Simulation summary

Within r2SCAN meta-GGA, P on Ge's site next to a vacancy of O in α-quartz GeO2 in P3121 (remark: P_Ge–v_O(+3) has rearranged away from the named sites; P_Ge–v_O(+3) may not be converged) is found to have a (3+/+) transition level above the valence band of 1.65 eV.
Within r²SCAN with HSE06 band edges, Ga on Ti's site in BaTiF6 in R-3m (remark: further charges may be stable) is found to have a number of singly occupied orbitals in the 0 charge state of 1 and a number of singly occupied orbitals in the -1 charge state of 0.00.
Within HSE06 hybrid DFT, Li₈As₂Te in R-3m is found to have a calculated electronic band gap of 2.01 eV.
Within r²SCAN+SOC, CaMg₂P₂ in P-3m1 is found to have a σ_a/τ (undoped, 900 K) of 0.00023 ×10¹⁸ per Ω m s and a ratio of c-axis electrical conductivity to relaxation time at 900 K without doping of 0.00015 ×10¹⁸ per Ω m s.
Within r2SCAN meta-GGA, cubic GaN is found to have a bulk elastic modulus of 197 GPa. In the lab, GaN (wurtzite, P63mc) shows a bulk modulus of 203 GPa.
Within r2SCAN meta-GGA, glassy Co₆₀Si₂₀Zr₁₂Mo₈ (remark: a learned potential made the glass) is found to have a mass density (ρ) of 7.81 g/cm³.
Within r²SCAN+rVV10, InTe₂ in Cmcm is found to have a principal EFG component V_zz at the In site of 3.78 ×10²¹ V/m², a η_Q(In) of 0.16, a magnitude of the In quadrupole coupling constant of 70.5 MHz and a highest zero-field quadrupole resonance frequency of the In nuclei of 11.7 MHz.
Within G0W0 from HSE06, Cs3As in P63cm (on the r2SCAN+rVV10 structure) is found to have a calculated electronic band gap of 1.03 eV.
Within r2SCAN meta-GGA, the ReB₂/α-Ga₂O₃(0001) interface is found to have a specific interface energy γ_i of 0.65 J/m².
Within r²SCAN+DMFT at 600 K with a fixed double counting, paramagnetic, TiAl₃C₃ in P6₃/mmc is found to have a PM-state E_gap (DMFT) of 0.0 eV, a mass enhancement m*/m from DFT+DMFT of 1.20, a DMFT electronic specific heat coefficient per formula unit of 3.8 mJ/(mol K²), a largest single-axis instantaneous local moment from dynamical mean-field theory of 1.52 Bohr magnetons and a maximum single-axis long-lived local moment of the paramagnetic phase from DMFT of 0.15 Bohr magnetons.
Zn₂OS in I-42d was studied in r2SCAN meta-GGA, where its powder SHG coefficient equals 2.51 pm/V, its largest nonlinear optical coefficient d with fundamental and second harmonic polarised in the same direction equals 3.44 pm/V and its Miller's delta equals 0.035 pm/V.
Ti₅TaN₆ in P6₃/mmc (double counting: following, bands: r2scan, kelvin: 600) was studied in r²SCAN+DMFT at 600 K, where its magnetic-ion contribution to the states at the poorer edge of the DMFT gap (0 if there is no gap or a wide band sets it) equals 0.00 %.
Within r²SCAN+U, Cr₂(PO₄)(P₂O₇) in C2/c is found to have a Cr 3d orbital occupancy per atom of 4.0, a Cr 3d-band center vs. VBM (occupied states) of -2.94 eV, a P 3p orbital occupancy per atom of 1.1, a P 3p-band center vs. VBM (occupied states) of -6.05 eV, an O 2p orbital occupancy per atom of 5.0 and an O 2p-band center vs. VBM (occupied states) of -3.79 eV.
LiAg₃Ru₂O₆ in C2/m was studied in r2SCAN meta-GGA, where its square root of the per-axis mean-square displacement (MSD) of Li at 298 K equals 0.121 Å, its square root of the per-axis mean-square displacement (MSD) of Ag at 298 K equals 0.092 Å, its square root of the per-axis mean-square displacement (MSD) of Ru at 298 K equals 0.067 Å and its square root of the per-axis mean-square displacement (MSD) of O at 298 K equals 0.082 Å.
Zr₃Ni (170) in Cmcm (non-spin-polarized) was studied in r2SCAN meta-GGA, where its surface energy γ equals 1.65 J/m².
VNiSb₂ in Pnma was studied in r2SCAN meta-GGA, where its maximum ρλ over the transport axes equals 95.6 ×10⁻¹⁶ Ω m².
Within r²SCAN+rVV10, C13H16O2 in P-1 is found to have a splitting of the top two valence bands of 0.08 eV.
Within SG4, InGa3P2Sb2 in C2 is found to have a hole effective mass m_h* harmonically averaged over directions of 0.099 m_e.
ZrMnSn in P6₃/mmc was studied in r2SCAN meta-GGA, where its ħω_p (intraband, unscreened) equals 3.64 eV, its minimum unscreened plasma energy over polarizations equals 2.87 eV, its lowest plasmon frequency equals 16.13 eV, its total solar absorptance of an opaque surface equals 48 %, its fraction of daylight transmitted by a 10-nm-thick film equals 27 % and its spectral width of the hyperbolic regime equals 0.00 eV.
MnNbCl₆ in C2/c was studied in r²SCAN+U+rVV10, where its volume equals 24.8 Å³ per atom.
SrCuAl2Si in I4mm was studied in r2SCAN meta-GGA, where its magnitude of the Cu quadrupole coupling constant equals 8.50 MHz, its highest zero-field quadrupole resonance frequency of the Cu nuclei equals 4.25 MHz, its principal EFG component V_zz at the Al site equals 1.75 ×10²¹ V/m², its η_Q(Al) equals 0.77, its magnitude of the Al quadrupole coupling constant equals 6.20 MHz and its highest zero-field quadrupole resonance frequency of the Al nuclei equals 1.70 MHz.
Within HSE06+SOC, the junction between InP and In₀.₈₇₅Ga₀.₁₂₅As₀.₅₆₂₅P₀.₄₃₇₅, strained to InP (001) is found to have a conduction band discontinuity ΔE_c (positive if higher in In₀.₈₇₅Ga₀.₁₂₅As₀.₅₆₂₅P₀.₄₃₇₅) of -0.254 eV, a valence band discontinuity ΔE_v (positive if higher in InP) of -0.322 eV, a calculated band gap E_g of InP of 1.384 eV and a calculated band gap E_g of In₀.₈₇₅Ga₀.₁₂₅As₀.₅₆₂₅P₀.₄₃₇₅ of 0.808 eV.
Within r2SCAN meta-GGA, LiP in P2₁/c (temperature: 300 K) is found to have a frequency below which phonons contribute 50% of κ_L in 100 nm grains of 79 1/cm and a frequency below which phonons contribute 90% of κ_L in 100 nm grains of 178 1/cm.
CuAu₅ in C2/m was studied in r2SCAN meta-GGA, where its interband contribution to ε_2 at 3 eV equals 7.3 and its interband contribution to ε_2 at 5 eV equals 4.7.